Calculations on monoclinic Ga2TeSeS [Cc] with r²SCAN+rVV10 yield a hull distance of 52 meV/atom, a cohesive energy of the solid of 3.46 eV per atom, a D_calc of 4.89 g/cc and a ΔHf (incl. SOC) of -0.589 eV per atom.

Calculations on K3La2ScS6 [C2/m] with r²SCAN+rVV10 yield a hull distance of 28 meV/atom, a cohesive energy of the solid of 4.95 eV per atom and a D_calc of 3.28 g/cc.

Calculations on triclinic C18H14Cl2OTi [P-1] with r²SCAN+rVV10 yield a hull distance of 168 meV/atom, a cohesive energy of the solid of 5.28 eV per atom and a D_calc of 1.57 g/cc.

Calculations on monoclinic OsY4Cl4 [C2/c] with r²SCAN+rVV10 yield a hull distance of 0.0 meV/atom, a cohesive energy of the solid of 5.26 eV per atom, a D_calc of 4.90 g/cc and a ΔHf (incl. SOC) of -1.790 eV per atom.

With r²SCAN+rVV10, we obtain for monoclinic SnCeBa2S6 [P21/c] a hull distance of 45 meV/atom, a cohesive energy of the solid of 4.85 eV per atom, a D_calc of 4.56 g/cc and a ΔHf (incl. SOC) of -1.776 eV per atom.

With r2SCAN meta-GGA, we obtain for Mg3BiN [Pm-3m] a hull distance of 0.0 meV/atom, a cohesive energy of the solid of 3.08 eV per atom, a D_calc of 5.79 g/cc and a ΔHf (incl. SOC) of -0.618 eV per atom.

With r2SCAN meta-GGA, we obtain for monoclinic AgNaRbH3 [P21/m] a hull distance of 63 meV/atom, a cohesive energy of the solid of 2.07 eV per atom and a D_calc of 3.14 g/cc.

Calculations on Mg3V2O8 [Cmce] with r2SCAN meta-GGA yield a hull distance of 0.0 meV/atom, a cohesive energy of the solid of 5.70 eV per atom and a D_calc of 3.52 g/cc. When it is measured, the density is 3.473 g/cm³ (orthorhombic, calculated crystallographic density).

Calculations on triclinic SrCaBiCmO6 [P-1] with r2SCAN meta-GGA yield a hull distance of 17 meV/atom, a cohesive energy of the solid of 5.26 eV per atom, a D_calc of 7.58 g/cc, a M_tot of 0.00 μB per formula unit and a ΔHf (incl. SOC) of -2.507 eV per atom.

Calculations on tetragonal AgLiBr2 [P-4m2] with r²SCAN+rVV10 yield a hull distance of 48 meV/atom, a cohesive energy of the solid of 2.98 eV per atom and a D_calc of 4.24 g/cc.

With r²SCAN+U, we obtain for orthorhombic W2VCrO8 [Cmmm] a hull distance of 0.0 meV/atom and a D_calc of 7.67 g/cc.

With r²SCAN+rVV10, we obtain for K6Na3AlSb4 [P63/mmc] a hull distance of 0.0 meV/atom, a cohesive energy of the solid of 2.31 eV per atom, a D_calc of 2.93 g/cc and a ΔHf (incl. SOC) of -0.601 eV per atom.

With r²SCAN+rVV10, we obtain for monoclinic CaAg2Na2Cl6 [C2/m] a hull distance of 29 meV/atom, a cohesive energy of the solid of 3.46 eV per atom and a D_calc of 3.35 g/cc.

Calculations on cubic LuN [Fm-3m] with r2SCAN meta-GGA yield a hull distance of 0.0 meV/atom, a cohesive energy of the solid of 6.63 eV per atom and a D_calc of 11.81 g/cc. Experimentally, LuN (Fm-3m) has a density of 11.59 g/cm³ (cubic, theoretical).

Calculations on Li6CrI8 [I4/mmm] with r²SCAN+U+rVV10 yield a hull distance of 7 meV/atom, a D_calc of 4.39 g/cc and a ΔHf (incl. SOC) of -1.184 eV per atom.

Calculations on monoclinic HgAg2CeCl8 [P2/m] with r²SCAN+rVV10 yield a hull distance of 26 meV/atom, a cohesive energy of the solid of 3.20 eV per atom, a D_calc of 4.47 g/cc and a ΔHf (incl. SOC) of -1.371 eV per atom.

With r²SCAN+rVV10, we obtain for RhI3 [R-3] a hull distance of 0.0 meV/atom, a cohesive energy of the solid of 2.90 eV per atom, a D_calc of 6.18 g/cc and a ΔHf (incl. SOC) of -0.341 eV per atom. As measured, RhI3 (C2/m) has a formation enthalpy of -40 kcal/mol (298 K). As measured, RhI3 (phase not stated) has a density of 6.4 g/cm³ (monoclinic).

With r²SCAN+rVV10, we obtain for Li2Pd(OH)6·2H2O [P21/c] a hull distance of 0.0 meV/atom, a cohesive energy of the solid of 3.75 eV per atom and a D_calc of 2.75 g/cc.

Calculations on monoclinic C3H7ClN6 [C2/m] with r²SCAN+rVV10 yield a hull distance of 16 meV/atom, a cohesive energy of the solid of 4.43 eV per atom and a D_calc of 1.67 g/cc.

With r2SCAN meta-GGA, we obtain for monoclinic Rb4FrF5 [C2/m] a hull distance of 10 meV/atom, a D_calc of 4.62 g/cc and a ΔHf (incl. SOC) of -2.840 eV per atom.

Calculations on wurtzite ZnPo with r²SCAN+rVV10 yield a hull distance of 7 meV/atom, a cohesive energy of the solid of 2.33 eV per atom, a D_calc of 7.33 g/cc and a ΔHf (incl. SOC) of -0.164 eV per atom. Experiment gives ZnPo (sphalerite, F-43m) a density of 7.2 g/cm³.

Calculations on hexagonal MgCaGe [P-62m] with r2SCAN meta-GGA yield a hull distance of 13 meV/atom, a cohesive energy of the solid of 3.21 eV per atom and a D_calc of 3.30 g/cc.

Calculations on orthorhombic FeNa6F8 [Immm] with r²SCAN+U yield a hull distance of 11 meV/atom and a D_calc of 2.95 g/cc.

Calculations on orthorhombic C24H8 [Cmc21] with r²SCAN+rVV10 yield a hull distance of 692 meV/atom, a cohesive energy of the solid of 5.75 eV per atom and a D_calc of 1.24 g/cc.

With r2SCAN meta-GGA, we obtain for monoclinic Zn2InO6P [C2/c] a hull distance of 36 meV/atom, a cohesive energy of the solid of 4.55 eV per atom and a D_calc of 5.32 g/cc.

Calculations on monoclinic URbCs2Se4 [P2/m] with r²SCAN+rVV10 yield a hull distance of 31 meV/atom, a cohesive energy of the solid of 3.86 eV per atom, a D_calc of 5.12 g/cc and a ΔHf (incl. SOC) of -1.467 eV per atom.

Calculations on orthorhombic RhLiNa2H4 [Cmcm] with r2SCAN meta-GGA yield a hull distance of 25 meV/atom, a cohesive energy of the solid of 2.68 eV per atom and a D_calc of 2.76 g/cc.

Calculations on wadeite-type TiTl2Si3O9 with r2SCAN meta-GGA yield a hull distance of 0.0 meV/atom, a cohesive energy of the solid of 5.90 eV per atom, a D_calc of 5.58 g/cc and a ΔHf (incl. SOC) of -2.651 eV per atom.

With r2SCAN meta-GGA, we obtain for Ca5Mo2N7 [P-1] a hull distance of 11 meV/atom, a cohesive energy of the solid of 5.12 eV per atom and a D_calc of 3.71 g/cc.

Calculations on Li3V2(PO4)3 [P21/c] with r²SCAN+U yield a hull distance of 5 meV/atom and a D_calc of 3.03 g/cc.

With r2SCAN meta-GGA, we obtain for monoclinic Ag3SbSe3 [P21/c] a hull distance of 0.0 meV/atom, a cohesive energy of the solid of 2.87 eV per atom, a D_calc of 6.57 g/cc and a ΔHf (incl. SOC) of -0.190 eV per atom.

With r2SCAN meta-GGA, we obtain for trigonal RhLiCs2H6 [P-3m1] a hull distance of 0.0 meV/atom, a cohesive energy of the solid of 2.72 eV per atom and a D_calc of 3.79 g/cc.